BaGeSiS4 (space group P21/m), P on Si's site; HSE06 hybrid DFT; (+/−) transition level above the valence band 1.84 eV; (+/−) transition level below the conduction band 1.56 eV
Mn3Si4 (space group I4/mmm), spins alternating (110) planes; r2SCAN meta-GGA; total magnetic moment per atom 0.00 μB/atom
Ba3Rh7In2 (space group R-3m); r2SCAN meta-GGA; reflectance at 450 nm 50 %; reflectance at 550 nm 57 %; reflectance at 633 nm 60 %; reflectance at 650 nm 60 %
RbTmS2 (10-14) (R-3m)/AlSb (110) (F-43m) heterostructure; r2SCAN+rVV10 with HSE06 band edges (remark: 4f levels left out); hole barrier from the film into the substrate -1.61 eV; electron barrier from the substrate into the film 0.0152 eV
Na2MgZnB2N4 (space group C222); RS-DDH; calculated E_g 3.98 eV
ZrTi2O5 (space group P21/c); r2SCAN+U; total magnetic moment per atom 0.00 μB/atom
TaVO4 (space group P2/c); r2SCAN+U; largest sphere-integrated spin magnetisation 1.53 μ_B
Ca2Zn3Ge (space group Pmc21), (110) surface plane, 7.6 Å thick; HSE06 hybrid DFT; E_vac − E_F 4.19 eV
Ni7Pt2B8 (space group C2/m); r2SCAN meta-GGA; bulk elastic modulus 263 GPa
Ba3InSn8 (space group P3m1); r2SCAN meta-GGA; reflectance at 450 nm 68 %; reflectance at 550 nm 67 %; reflectance at 633 nm 68 %; reflectance at 650 nm 69 %
La2TiO5 (space group Pnma), Nb on Ti's site; DD-RSH-CAM; (+/0) donor level above the valence band 4.94 eV; (+/0) donor level below the conduction band 1.83 eV; (0/−) acceptor level above the valence band 5.71 eV
Ti2Be2Ga (space group P4/mbm), (111) surface plane; r2SCAN meta-GGA; E_vac − E_F 4.21 eV
Sr2NiAs2 (space group C2/m); r2SCAN meta-GGA; minimum nickel–arsenic bond distance d_min 2.31 Å; minimum strontium–arsenic bond distance d_min 3.18 Å
BaSrBi2O6 (space group P21); r2SCAN + spin-orbit coupling (remark: The undoped crystal's own electrons and holes change the coefficient by 10 μV/K or more up to 10¹⁸ per cm³ at 600 K and up to 10¹⁹ at 900 K, and the second set's often at heavier doping and lower temperature too. Those values, of which some even have their sign reversed, hang on the gap, and on giving electrons and holes the same relaxation time. r2SCAN usually makes a gap too narrow. HSE06 gives these bands a gap of 1.00 eV); electrical conductivity per relaxation time σ/τ of the undoped material in its most conductive direction at 600 K 0.033 ×10¹⁸ per Ω m s; electrical conductivity per relaxation time σ/τ of the undoped material in its most conductive direction at 900 K 0.39 ×10¹⁸ per Ω m s; intrinsic conductivity per relaxation time σ/τ at 600 K along the second most conductive axis 0.032 ×10¹⁸ per Ω m s; intrinsic conductivity per relaxation time σ/τ at 900 K along the second most conductive axis 0.38 ×10¹⁸ per Ω m s; electrical conductivity divided by relaxation time (undoped, third-best conducting axis, 600 K) 0.021 ×10¹⁸ per Ω m s; electrical conductivity divided by relaxation time (undoped, third-best conducting axis, 900 K) 0.27 ×10¹⁸ per Ω m s
ZnSnP2O7 (space group P-1); r2SCAN meta-GGA; energy above hull (E_hull) 52 meV per atom; atomisation energy per atom 4.93 eV per atom; density ρ 3.78 g/cm^3; formation energy with SOC -2.069 eV per atom
I4/mmm SnF4(001) on P4/nmm SmSF(001); r2SCAN+rVV10; work of separation 0.716 J m⁻²; closest atomic contact across the interface 2.41 Å; interfacial dipole energy -0.185 eV
SnAs4Se7 (space group P-3m1), constrained to the SnSb4Se7 lattice; TASK; calculated E_g 0.16 eV
Pt4Cu3Au12 (space group P63/m), (0001) surface plane, slab: large; RPBE; DFT-RPBE adsorption energy E_ads of H -0.36 eV; DFT-RPBE adsorption energy E_ads of S -0.78 eV; RPBE adsorption energy difference E_ads(H) − E_ads(S) 0.42 eV
KAlSiO4 (space group P31c); r2SCAN meta-GGA; ε_∞ 2.36; index of refraction (n) 1.54; optical anisotropy Δn 0.003; reflectivity below the band gap 0.045; electronic part of the polarisability (α_el) 7.49 Å³ per formula unit; maximum polar-mode LO frequency ω_LO 1130 cm^-1 [lab value: KAlSiO4 (kalsilite, P63): refractive index = 1.542 (at 589 nm), size of the birefringence = 0.005 (at 589 nm)]
Rb2Sr2WO6 (space group C2/m); r2SCAN meta-GGA; atomic volume 18.6 Å^3/atom
Sr6TeO6F6 (space group R-3); r2SCAN meta-GGA; calculated smallest direct gap 4.07 eV
ScY2AlN4 (space group R-3m); HSE06 hybrid DFT; calculated E_g 1.27 eV
Ca3InN3 (space group P63/m); r2SCAN shifted to the HSE06 gap; calculated absorption onset energy minus bandgap 0.49 eV; direct optical absorption onset E_onset at 10 μm⁻¹ 2.51 eV; linear absorption coefficient (direct transitions, 589 nm) 5.7 per μm; ideal PCE at 0.5 μm absorber thickness (direct transitions only) 16.8 %
Rh2SbTe2 (space group P63/mmc); r2SCAN+rVV10; real part of the relative permittivity at 633 nm -6.2; ε_2 at 633 nm 16